r2SCAN+rVV10 with HSE06 band edges predicts that an iodine-for-selenium substitution in gamma-gallium selenide [#160] (3a site at x = 0, y = 0, z = 0.29, growth conditions giving the lowest defect formation energy) has a ΔH_f (E_F = E_VBM + E_g/2) of 1.43 eV. DFT (r2SCAN) predicts that ScGaInAlN4 [Pm] has a Debye temperature from elastic constants of 534.8 K. r2SCAN+U+rVV10 predicts that CuMoBr₆ [#148] has a shortest Cu–Br distance of 2.55 Å and a shortest Mo–Br distance of 2.58 Å. r2SCAN+U gives Cr(Se₂O₅)(HSeO₃) [#14] a shortest H–O distance of 1.00 Å, a shortest Se–O distance of 1.67 Å and a shortest Cr–O distance of 1.97 Å. hybrid DFT (HSE06) predicts that SrCa2NAs [P4/mmm] (on the lattice of SrCa2NSb) has a lowest zone-center optical phonon frequency (negative if imaginary) of -25.46 cm^-1. DFT (r2SCAN) gives the (001) surface of CsTl4I5 [Immm] (12.5 Å film) a surface EA of 2.5 eV. DFT (r2SCAN) predicts that Pd₄CuAu [#123] has a principal component of the electric field gradient at the copper site of -0.28 ×10²¹ V/m², an EFG asymmetry parameter η at the Cu site of 0.00, a magnitude of the Cu quadrupole coupling constant of 1.51 MHz and a highest ν_NQR(Cu) of 0.755 MHz. r2SCAN + spin-orbit coupling predicts that MgTa2Rh3Sb3 [Cc] has a spin-splitting energy ΔE (VB) of 43 meV, a valence-band spin-splitting constant of 0.24 eV Å, a spin splitting of the conduction band of 0.00 meV and a conduction-band spin-splitting constant α of 0.13 eV Å.